Calculations on Ca2PdPtZn [Imm2] with r²SCAN yield a permittivity at 633 nm (ε1) of -2.3 and a permittivity at 633 nm (ε2) of 9.8.
Calculations on AgBiCu2F8 [I422] with r2SCAN and HSE06 yield an elastic constant (C11) of 99.9 GPa, an elastic constant (C12) of 56.9 GPa, an elastic constant (C13) of 68.6 GPa, an elastic constant (C33) of 150 GPa, an elastic constant (C44) of 14.6 GPa and an elastic constant (C66) of 28.1 GPa.
With r2SCAN+rVV10, we obtain for hexagonal Ho(10-10) covered by orthorhombic Co2Si(100) a work of separation of 4.36 J/m², a shortest distance across of 2.38 Å and a contact potential of 0.53 eV.
Calculations on AgCuI2 [Pmn21] with r2SCAN+rVV10 yield an energy above hull of 30 meV/atom, a cohesive energy of 2.75 eV/atom, a density of 5.83 g/cm³ and a formation energy with spin-orbit coupling of -0.186 eV/atom.
Calculations on Gd3Bi5O12 [I-43m] with r²SCAN yield a rms displacement along one axis at 0 K (Gd) of 0.033 Å, a rms displacement along one axis at 0 K (Bi) of 0.031 Å and a rms displacement along one axis at 0 K (O) of 0.060 Å.
With r²SCAN, we obtain for VNiRuAl [F-43m] an interband ε2 (0.5 eV) of 33, an interband ε2 (0.75 eV) of 47, an interband ε2 (1 eV) of 33, an interband ε2 (1.25 eV) of 31, an interband ε2 (1.5 eV) of 27 and an interband ε2 (2 eV) of 23.
With r2SCAN with HSE06 band edges, we obtain for interstitial H in LiCa7Ge3H3 [Pnma] a transition level above valence band (+1/-1) of 0.49 eV and a transition level below conduction band (+1/-1) of 0.75 eV.
With r²SCAN, we obtain for MnRhGe [P-62m] a percent change of axes for 1 percent of volume (a) of 0.27 and a percent change of axes for 1 percent of volume (c) of 0.47.
Calculations on tetragonal BaS3(001) covered by cubic SnTe(100) with r2SCAN+rVV10 yield a work of separation of 0.60 J/m², a shortest distance across of 2.46 Å and an interface dipole of -1.13 eV.
With r²SCAN, we obtain for BaAg5 [P6/mmm] an elastic constant (C11) of 74.6 GPa, an elastic constant (C12) of 47.6 GPa, an elastic constant (C13) of 55.1 GPa, an elastic constant (C33) of 103 GPa and an elastic constant (C44) of 18.2 GPa.
With r²SCAN, we obtain for Sr2Ag3Au2 [C2/m] a volume of 23.8 Å³ per atom.
With r²SCAN, we obtain for RbAu(IO3)4 [C2] (remark: signs depend on the cell's orientation) a Pockels coefficient (r63) of 1.00 pm/V and a Pockels coefficient (r52) of 0.40 pm/V.
With r2SCAN+rVV10, we obtain for Tl3PrY2Se6 [C2/m] (remark: 4f levels left out) a computed least direct gap of 1.89 eV, a computed band gap with spin-orbit coupling of 1.37 eV and a computed least direct gap with spin-orbit coupling of 1.73 eV.
Calculations on Cu3Cr8SnS16 [R3m] (at 300 K) with r²SCAN yield a frequency below which heat is carried in 100 nm grains (50%) of 68 cm-1 and a frequency below which heat is carried in 100 nm grains (90%) of 158 cm-1.
Calculations on RbTlIn2Se4 [I422] (temperature: 300) with r2SCAN+rVV10 yield a lattice thermal conductivity in its best direction at 300 K by the Boltzmann equation in r2SCAN of 1.12 W/(m K), a mean lattice thermal conductivity with one isotope of each element at 300 K by the Boltzmann equation in r2SCAN of 0.58 W/(m K), a share of the heat-carrying phonons' scattering that is by four-phonon collisions at 300 K by the Boltzmann equation in r2SCAN of 32.0 %, a free path beyond which half of the heat is carried at 300 K by the Boltzmann equation in r2SCAN of 2.4 nm, a lattice thermal conductivity along a at 300 K by the Boltzmann equation in r2SCAN of 0.31 W/(m K) and a lattice thermal conductivity along b at 300 K by the Boltzmann equation in r2SCAN of 0.31 W/(m K).
Calculations on MgOsF6 [R-3] with r²SCAN yield an electrons per atom (filled shells, Os 5d) of 5.4, a band centre from the valence band top (filled shells, Os 5d) of -4.06 eV, an electrons per atom (filled shells, F 2p) of 5.6 and a band centre from the valence band top (filled shells, F 2p) of -5.90 eV.
With r²SCAN, we obtain for the (0001) face of CoNiPt [P3112] a work function of 5.12 eV.
With r2SCAN + SOC, we obtain for Ti2MnNiPt2Ga2 [P-4m2] an orbital moments (spins along b, Ga) of 0.001 μB.
With optB88-vdW, we obtain for VFeF6 [R-3] (biaxially strained by +2% in the (0001) plane, cell otherwise fixed) a density of states within about 0.2 eV of the Fermi level of 0.587 states/eV per atom, a spin polarisation near the Fermi level of -100 % and a largest spin moment on one atom of 3.855 μB.
Calculations on Ta4Co3Au2 [I4/mcm] with r²SCAN (remark: the magnetic order is undecided) yield a largest atomic moment of 0.96 μB, a magnetisation of 0.00 T and a size of the spin polarisation at Fermi level of 0.00 %.
With r2SCAN+U, we obtain for CuMgGe2O6 [C2/c] a largest spin moment within a sphere of 0.74 μB.
With r²SCAN, we obtain for KCu2Cl4F [P-1] a volume of 22.8 Å³ per atom.
Calculations on Cs2TiTeSe2 [Cmcm] with HSE06 yield a computed least direct gap of 1.70 eV, a computed band gap with spin-orbit coupling of 1.65 eV and a computed least direct gap with spin-orbit coupling of 1.65 eV.
With r2SCAN+rVV10, we obtain for CuP10 [P-1] a computed least direct gap of 1.20 eV.
With r²SCAN, we obtain for Ba8Hf3Sb4O24 [I4/mmm] a shear modulus of 89.0 GPa, a Young's modulus of 220 GPa, a Poisson ratio of 0.24, a density of 7.34 g/cm³, a hydrostatic bulk modulus of 141 GPa and a universal anisotropy index of 0.00.
Calculations on TaNi7 [P-6m2] with LDA yield a formation energy of -0.17 eV per atom.
With r²SCAN, we obtain for CdZn2Te3 [P3m1] a lowest optical phonon at the zone centre (negative if imaginary) of 21.98 cm⁻¹, a mean lattice thermal conductivity at 300 K of 5.256 W/(m K), a lattice thermal conductivity across the c axis at 300 K of 5.851 W/(m K) and a mean lattice thermal conductivity at 300 K with a single isotope of each element of 5.394 W/(m K).
Calculations on p-type carriers in KZn4Sb3O12 [R3] with HSE06 + SOC (remark: The holes are so heavy that they may hop rather than move in bands, which the calculation assumes) yield a Seebeck coefficient at 600 K (doping 1e+18 per cm³) of 857 μV/K, a Seebeck coefficient at 600 K (doping 1e+19 per cm³) of 658 μV/K, a Seebeck coefficient at 600 K (doping 1e+20 per cm³) of 460 μV/K and a Seebeck coefficient at 600 K (doping 1e+21 per cm³) of 262 μV/K.
Calculations on RhPd4Pt4 [Cm] with PET-OMat-S (machine-learned potential) yield a bulk modulus of 202 GPa.
With r²SCAN, we obtain for IrAuB [Fddd] a mean interband ε2 from 800 to 2500 nm of 29.
Calculations on AgTaWO6 [R3] with r2SCAN+rVV10 yield a formation energy of -2.28 eV per atom.
With SCAN+rVV10, we obtain for Zr3Sc3Rh4In6 [Amm2] (at a pressure of 16 GPa) a volume of 17.6 Å³ per atom.